DFT results

crystal  space group  functional  result
orthorhombic Cs2SmF5  #62  r2SCAN+rVV10  unit cell volume (Z = 4) 677.4 Å³
SbAl4N2As3  I-4m2  hybrid DFT (HSE06)  unit cell volume (20 atoms) 354.6 Å³
BaAg2O2  I41/amd  DFT (r2SCAN)  unit cell volume (20 atoms) 370.8 Å³
orthorhombic Cu3Al5  #25  DFT (r2SCAN)  unit cell volume 111.7 Å³; number of atoms in the cell 8
rhombohedral ZnNiO2  #166  r2SCAN+U  unit cell volume (hexagonal axes, 12 atoms) 113.4 Å³
orthorhombic Ba2CdGeO5  #25  DFT (PBE)  unit cell volume (Z = 1) 155.8 Å³
AuCu3  P4/nmm  DFT (PBEsol)  unit cell volume 102.5 Å³; number of atoms in the cell 8
orthorhombic NbO2 (niobium dioxide)  #61  MACE-MPA-0 (machine-learned potential)  unit cell volume (Z = 8) 271.5 Å³
tetragonal SrCaMoWO8  #82  DFT (PBE)  unit cell volume 342.5 Å³; number of atoms in the cell 24
tetragonal C4H12Cl2CuN20  #104  SevenNet-l3i5+D3(BJ) (machine-learned potential)  unit cell volume (78 atoms) 777.6 Å³; volume per atom 9.970 Å³
cubic MnCr2Se2S2  #216  DFT (r2SCAN)  unit cell volume 1118 Å³; number of atoms in the cell 56; volume per atom 19.96 Å³
tetragonal RbCsS  #129  DFT (r2SCAN)  unit cell volume (Z = 2) 239.1 Å³; volume per atom 39.86 Å³